DFT results

DFT-r2SCAN predicts that Sc2Ni3IrGe4 in P4mm has a cell volume (10 atoms) of 153.7 Å³.
DFT-PBE gives GeSiO4 in I-4, no. 82 a cell volume of 188.4 Å³, a number of formula units Z of 2 and a volume per atom of 15.70 Å³.
DFT-PBEsol predicts that RhPt2Sn2 in P-3m1, no. 164 has a cell volume of 94.20 Å³, a number of formula units Z of 1 and a volume per atom of 18.84 Å³.
r²SCAN+U gives CuZnW2O8 in P1 a cell volume of 132.5 Å³ and a number of formula units Z of 1.
DFT-r2SCAN gives Ag3InGeO5 in P-1, no. 2 a cell volume of 566.0 Å³ and a number of formula units Z of 4.
SevenNet-0 (machine-learned potential) gives Mg4IrMn in I422, no. 97 a cell volume (12 atoms) of 227.9 Å³ and a volume per atom of 18.99 Å³.
DFT-PBEsol gives TaCrC in P3m1 a cell volume of 34.83 Å³, a number of formula units Z of 1 and a volume per atom of 11.61 Å³.
DFT-r2SCAN predicts that Mg3GaN in Pm-3m, no. 221 has a cell volume of 76.95 Å³ and a number of formula units Z of 1.
PET-OMat-S (machine-learned potential) gives RbKLa2S4 in C2/m, no. 12 a cell volume (16 atoms) of 485.3 Å³.
HSE06+D3 gives C6Br6 in P21/c a cell volume of 555.0 Å³, a number of atoms in the cell of 24 and a volume per atom of 23.12 Å³.
PET-OMAD-S (machine-learned potential) predicts that gamma-H2CdO2 has a cell volume of 195.8 Å³, a number of formula units Z of 4 and a volume per atom of 9.790 Å³.
r²SCAN+rVV10 predicts that BiNOF6 in Pa-3 has a cell volume (72 atoms) of 1004 Å³.
DFT-r2SCAN gives AlBN2 in Pmc21, no. 26 a cell volume of 152.8 Å³ and a number of atoms in the cell of 16.
DFT-r2SCAN gives Na5Li3 in Im-3m, no. 229 a cell volume of 504.8 Å³ and a number of formula units Z of 2.
SevenNet-l3i5 (machine-learned potential) predicts that BaPtIn3 in I4mm, no. 107 has a cell volume of 278.7 Å³ and a number of formula units Z of 2.
DFT-r2SCAN predicts that Ti2V2CN3 in Cmmm, no. 65 has a cell volume (Z = 2) of 147.4 Å³.
PET-MAD-S 1.6+D3(BJ) (machine-learned potential) predicts that C13H6S12 in P-1, no. 2 (remark: doubtful: it relaxed to a cell whose proportions differ from the given one's by over 8%) has a cell volume (Z = 2) of 910.0 Å³ and a volume per atom of 14.68 Å³.
DFT-r2SCAN gives CdZn4S5 in I-4, no. 82 a cell volume of 411.8 Å³ and a number of formula units Z of 2.
OFR2 gives Ti3W in Amm2 a cell volume of 131.1 Å³ and a number of atoms in the cell of 8.
rVV10 gives C2N2Se3 in Pnma, no. 62 a cell volume of 590.7 Å³ and a number of formula units Z of 4.
DFT-r2SCAN gives Sr3LaSb3 in R3c, no. 161 a cell volume (hexagonal axes) of 1479 Å³ and a number of formula units Z of 6.
PET-MAD-S 1.6 (machine-learned potential) predicts that Ag2CuSn in Pmm2 has a cell volume of 138.3 Å³, a number of formula units Z of 2 and a volume per atom of 17.29 Å³.
MACE-MPA-0 (machine-learned potential) predicts that chalcopyrite CdSiAs2 in I-42d has a cell volume (Z = 4) of 396.8 Å³.
DFT-r2SCAN gives CoNi2Rh in Ama2, no. 40 a cell volume (16 atoms) of 184.8 Å³.
DFT-PBEsol gives TaVMoC2 in R3m, no. 160 a cell volume (hexagonal axes, Z = 3) of 168.6 Å³.
DFT-PBEsol gives ZnPbSn2Te4 in P2/m, no. 10 a cell volume (8 atoms) of 236.1 Å³.
r²SCAN+rVV10 predicts that NiSeS in P3m1, no. 156 has a cell volume (3 atoms) of 50.01 Å³ and a volume per atom of 16.67 Å³.
DFT-HSE06 gives YLuZr6Cu4 in I4mm a cell volume (Z = 2) of 490.9 Å³ and a volume per atom of 20.45 Å³.
optB88-vdW predicts that CdPb3Se4 in I-42m, no. 121 has a cell volume of 610.8 Å³ and a number of formula units Z of 2.
DFT-PBEsol gives Cs6ZnTl6Sn6 in R-3 a cell volume (hexagonal axes, 57 atoms) of 2260 Å³.
DFT-r2SCAN predicts that SnMoO4 in Cmmm, no. 65 has a cell volume (Z = 2) of 142.0 Å³.
DFT-r2SCAN predicts that Mg6TiO8 in Fm-3m, no. 225 has a cell volume (60 atoms) of 598.5 Å³ and a volume per atom of 9.974 Å³.